Task: estimate the r²SCAN+rVV10 result for Ag<sub>2</sub>ZnSnTe<sub>3</sub>S (Cm) (remark: without LO-TO splitting).
Answer: top zone-centre optical mode 293 1/cm

Task: estimate the DFT-r2SCAN result for La<sub>3</sub>FeC<sub>4</sub> (C2/m).
Answer: plasma frequency ω<sub>p</sub> 1.93 eV, Fermi velocity v<sub>F</sub> (rms) 2.55 ×10⁵ m/s, bulk resistivity × electron mean free path 36.9 ×10⁻¹⁶ Ω m², min. plasma freq. 1.40 eV, maximum Drude plasma frequency 2.37 eV and resistivity scaling figure of merit ρλ for the best axis 26.7 ×10⁻¹⁶ Ω m²

Q: What does DFT-r2SCAN give for Y<sub>3</sub>IrS<sub>2</sub> (I4/mmm)?
A: The theoretical band-gap energy is 0.00 eV.

Task: estimate the DFT-r2SCAN result for VNiB (Cmcm).
Answer: absorption cross section per unit volume of a small sphere in water from 400 to 700 nm 11 μm²/μm³ and absorption cross section per unit volume of a small sphere in water from 700 to 1350 nm 3.5 μm²/μm³

Task: estimate the r²SCAN with HSE06 band edges result for a F interstitial (F<sub>i</sub>) in CdPdF<sub>6</sub> (R-3).
Answer: E(+1/0) - E<sub>VBM</sub> 0.58 eV, E<sub>CBM</sub> - E(+1/0) 3.50 eV, E(0/-1) - E<sub>VBM</sub> 2.44 eV and E<sub>CBM</sub> - E(0/-1) 1.64 eV

Q: What does DFT-r2SCAN give for CaPd<sub>3</sub>Bi (Imma)?
A: The heat of formation is -0.49 eV atom⁻¹.

Q: What does r²SCAN + SOC give for MnNi<sub>5</sub>Al<sub>4</sub> (P4/mmm)?
A: The net spin magnetization is 0.47 T.

Task: estimate the r²SCAN with HSE06 band edges result for F on O's site in breyite (CaSiO3) (P-1) (site 2i at 0.45 0.69 0.86).
Answer: E(+1/-1) - E<sub>VBM</sub> 4.39 eV and E<sub>CBM</sub> - E(+1/-1) 2.21 eV